Computed values

silver zinc tin sulfide (Pc), (001) in-plane biaxial strain of -0.75% by HSE06 hybrid DFT -> lowest zone-center optical phonon frequency (negative if imaginary) 35.51 cm^-1
Ti2CuPdAl2 (C2/m) by SevenNet-0 (machine-learned potential) -> lowest zone-center optical phonon frequency (negative if imaginary) 53.28 cm^-1
InAl5As3Sb3 (P3m1), (11-20) in-plane biaxial strain of -1.5% by r2SCAN meta-GGA -> lowest zone-center optical phonon frequency (negative if imaginary) 34.06 cm^-1
strontium trisulfide (Aea2) by r²SCAN+D3(BJ) -> lowest zone-center optical phonon frequency (negative if imaginary) 40.18 cm^-1
Ca2MgPd2 (Immm), under biaxial strain of +2.4% in the (001) plane, other dimensions fixed by GGA-PBEsol -> lowest zone-center optical phonon frequency (negative if imaginary) 93.95 cm^-1
SrCaZnAs2 (Cmc21), +1.6% biaxial strain in the (100) plane by HSE06 hybrid DFT -> lowest zone-center optical phonon frequency (negative if imaginary) 77.56 cm^-1
Fe4Al3Ge (P4/mmm) by PET-OMat-S (machine-learned potential) -> lowest zone-center optical phonon frequency (negative if imaginary) 115.2 cm^-1
AlInO2 (I4mm), under uniaxial strain of -2% in the [110] direction by r²SCAN+D4 -> lowest zone-center optical phonon frequency (negative if imaginary) 206.0 cm^-1, direction-averaged optical dielectric constant 4.499, static refractive index n(0) averaged over directions 2.121
ScAs3Se4Te2 (Cm) by MACE-MPA-0+D3(BJ) (machine-learned potential) -> lowest zone-center optical phonon frequency (negative if imaginary) 49.78 cm^-1
AgZn2 (P-3m1) by GGA-PBEsol -> lowest zone-center optical phonon frequency (negative if imaginary) 76.98 cm^-1
MgRuPd2 (P4/mmm) by PET-OMat-S (machine-learned potential) -> lowest zone-center optical phonon frequency (negative if imaginary) 105.1 cm^-1
orthorhombic cadmium stannate by GGA-PBEsol -> lowest zone-center optical phonon frequency (negative if imaginary) 73.86 cm^-1, average κL at 300 K 6.138 W m⁻¹ K⁻¹, lattice thermal conductivity (κxx + κyy + κzz)/3 at 300 K with one isotope per element 6.194 W m⁻¹ K⁻¹
gallium (R-3m) by HSE06 hybrid DFT -> lowest zone-center optical phonon frequency (negative if imaginary) 37.03 cm^-1
InNiSn (P4/nmm) by MACE-MPA-0 (machine-learned potential) -> lowest zone-center optical phonon frequency (negative if imaginary) 55.75 cm^-1
Cs3RbTe2 (P-4m2) by GGA-PBEsol -> lowest zone-center optical phonon frequency (negative if imaginary) 38.02 cm^-1, direction-averaged optical dielectric constant 3.625, static refractive index n(0) averaged over directions 1.904, signed birefringence (nε − nω) 0.001
YFe2GeSi (I4mm), +0.75% biaxial strain in the (001) plane by r2SCAN meta-GGA (remark: doubtful: it relaxed to a cell whose proportions differ from the given one's by over 8%) -> lowest zone-center optical phonon frequency (negative if imaginary) 124.1 cm^-1